Calculated properties

TiO2 (I4/mmm) / DFT (r2SCAN) / negative of the reaction energy with solid Cu: 0.00 eV per Cu atom / weight gain in the first step of copper uptake: 0.0 %